When AgIr2S4 (space group Fd-3m, #227) is calculated with DFT (PBEsol), the unit cell volume is 1013 Å³ and the number of formula units Z is 8.
When HfTi3 (space group P6_3/mmc, #194) is calculated with DFT (PBEsol), the unit cell volume is 143.7 Å³ and the number of formula units Z is 2.